First-principles data

a fit to the RPA's screening (on r2SCAN's bands) gives Pb₂CdTeO₆ (No. 15) an inverse screening length of 1.37 Å⁻¹. a fit to the RPA's screening (on r2SCAN's bands) predicts that ordered MgTe₀.₇₅Se₀.₂₅ (No. 115) has an inverse screening length of 1.10 Å⁻¹. a fit to the RPA's screening (on r2SCAN's bands) predicts that Ca₃Al₃N₅ (No. 2) has an inverse screening length of 1.35 Å⁻¹.